Simulation summary

According to r2SCAN+U, Cl₆Cu₉O₁₄Se₄ (P1) has an energy above hull (E_hull) of 2 meV per atom and a density of 4.14 g cm⁻³.
According to LAK, corundum-type O₃V₂ has a formation energy from the elements of -2.73 eV atom⁻¹. Measurements on it find a formation enthalpy of -1226 kJ/mol, or -2.541 eV/atom (298 K).
At the r2SCAN+U and PBEsol+U level, Cu₂MnO₇Sr₂Y (Ima2) (remark: signs depend on the cell's orientation) shows a piezoelectric constant e15 of -0.12 C/m², a piezoelectric constant e24 of -0.11 C/m², a piezoelectric constant e31 of -0.40 C/m², a piezoelectric constant e32 of 0.10 C/m² and a piezoelectric constant e33 of 0.05 C/m².
At the HSE06 + spin-orbit coupling level, free carriers (electrons) in CuHfS₄Y (Imma) shows a thermopower S with 1e+18 carriers/cm³ at 900 K of -497 μV/K, a thermopower S with 1e+19 carriers/cm³ at 900 K of -312 μV/K and a thermopower S with 1e+20 carriers/cm³ at 900 K of -146 μV/K.
At the r2SCAN+rVV10 level, amorphous HfO₂-Al₂O₃-MgO (molar ratio 64.8:13.6:21.6) (remark: a learned potential made the glass) shows a harmonic heat capacity at 500 K of 0.422 J/(g K) and a harmonic heat capacity at 600 K of 0.439 J/(g K).
At the r2SCAN level, LaZr2Zn (P4mm) shows a G of 28.0 GPa, a Young's modulus E of 73.0 GPa, a negative ratio of transverse to axial strain of 0.30, a density of 6.60 g cm⁻³, a hydrostatic bulk modulus of 61.2 GPa and an A^U of 1.4.
According to r2SCAN, Be3Zn2Se5 (R3m) (remark: without LO-TO splitting) has a highest-frequency Γ mode without LO–TO splitting of 557 cm^-1.
At the r2SCAN+rVV10 level, K3Sm3NpS8 (R-3m) shows a formation energy from the elements of -2.10 eV atom⁻¹.